MgHfTiZnAl4 (space group Pmm2) | r²SCAN | shear modulus μ: 79 GPa